Within DFT (PBEsol), the bismuth indium gallium oxide Bi4In8Ga4O21 (space group Cm, #8) (wavelength: 633, thickness: 10) is found to have a reflectance contrast between polarisations at 633 nm of 11 points, a volume-normalized absorption cross-section of a small spherical particle in water, averaged over λ = 400–700 nm of 12.8 μm² per μm³, a volume-normalized absorption cross-section of a small spherical particle in water, averaged over λ = 700–1350 nm of 25.2 μm² per μm³ and a ⟨ε2^inter⟩ (λ = 800–2500 nm) of 1.8.